First-principles data

According to rVV10, PtS₂Te₂Ti in P3m1 (in the SnPtS₂Te₂ lattice) (remark: without LO-TO splitting) has a highest zone-center phonon frequency of 233 cm⁻¹.

At the r²SCAN+U level, BaCr₂GaO₈ in P-3 (remark: has imaginary modes; without LO-TO splitting) shows a highest zone-center phonon frequency of 955 cm⁻¹.

At the PET-OMAD-S (machine-learned potential) level, löllingite (iron diarsenide) (at 2 gigapascals) (remark: without LO-TO splitting) shows a highest zone-center phonon frequency of 334 cm⁻¹.

At the MACE-MPA-0 (machine-learned potential) level, RuTi₄ in I4/m (remark: without LO-TO splitting) shows a highest zone-center phonon frequency of 243 cm⁻¹.

At the r2SCAN meta-GGA level, CdZnO2 in I-42d (remark: without LO-TO splitting) shows a highest zone-center phonon frequency of 533 cm⁻¹.

At the r2SCAN meta-GGA level, AlNb₅ in Cmmm (at 7.5 gigapascals) (remark: without LO-TO splitting) shows a highest zone-center phonon frequency of 342 cm⁻¹.

At the PET-OMAD-S (machine-learned potential) level, ordered Sr₃Si₀.₅Ge₀.₅O in Imm2 (remark: without LO-TO splitting) shows a highest zone-center phonon frequency of 353 cm⁻¹.

At the HSE06 hybrid DFT level, SbSc₂Te in R-3m (remark: without LO-TO splitting) shows a highest zone-center phonon frequency of 222 cm⁻¹.

At the r2SCAN meta-GGA level, LiCa3OsO6 in R-3c (remark: without LO-TO splitting) shows a highest zone-center phonon frequency of 744 cm⁻¹.

According to PET-MAD-S 1.6 (machine-learned potential), A15 vanadium-gallium in Pm-3n (+3% biaxial strain parallel to (001)) (remark: without LO-TO splitting) has a highest zone-center phonon frequency of 258 cm⁻¹.

At the PET-MAD-S 1.6 (machine-learned potential) level, GePdY₂ in P2₁/m (remark: without LO-TO splitting) shows a highest zone-center phonon frequency of 181 cm⁻¹.

According to DFT (PBEsol), Zr3Ag2AuAl3 in P-62m (remark: without LO-TO splitting) has a highest zone-center phonon frequency of 280 cm⁻¹.

According to r2SCAN meta-GGA, Cu2CdSiSeS3 in Cm (remark: without LO-TO splitting) has a highest zone-center phonon frequency of 494 cm⁻¹.

According to r2SCAN meta-GGA, Ag₂O₅S₂Sc₂Sr₃ in I4/mmm (remark: has imaginary modes; without LO-TO splitting) has a highest zone-center phonon frequency of 752 cm⁻¹.

At the Stillinger-Weber (force field) level, STe₂Zn₃ in C222 (remark: doubtful: it relaxed to a cell whose proportions differ from the given one's by over 8%; without LO-TO splitting) shows a highest zone-center phonon frequency of 399 cm⁻¹.

At the r²SCAN+U level, Cr₈O₂₁ in P-1 (remark: has imaginary modes; without LO-TO splitting) shows a highest zone-center phonon frequency of 1088 cm⁻¹.

According to rVV10, tin(II) oxide in P6₃mc (remark: without LO-TO splitting) has a highest zone-center phonon frequency of 416 cm⁻¹.

According to DFT (PBEsol), LaPtSn in P-6m2 (-3.6% biaxial strain parallel to (11-20)) (remark: without LO-TO splitting) has a highest zone-center phonon frequency of 185 cm⁻¹.

At the PET-OMat-S (machine-learned potential) level, monoclinic nickel diphosphide in C2/c (remark: without LO-TO splitting) shows a highest zone-center phonon frequency of 454 cm⁻¹.

According to DFT-LDA, F₆HfTa in Fm-3m (remark: doubtful: a missing or small moment may come from starting with too little spin, or none; without LO-TO splitting) has a highest zone-center phonon frequency of 595 cm⁻¹.

At the HSE06 hybrid DFT level, bismuth oxytelluride in I4/mmm (under uniaxial strain of +2% in the [001] direction) (remark: without LO-TO splitting) shows a highest zone-center phonon frequency of 401 cm⁻¹.

According to rVV10, F₆NO₂P in C2/m (remark: without LO-TO splitting) has a highest zone-center phonon frequency of 2307 cm⁻¹.

According to DFT (PBEsol), Cu₂InW in P4/mmm (remark: without LO-TO splitting) has a highest zone-center phonon frequency of 210 cm⁻¹.

At the r2SCAN meta-GGA level, Sr2WN3 in P-1 (remark: without LO-TO splitting) shows a highest zone-center phonon frequency of 901 cm⁻¹.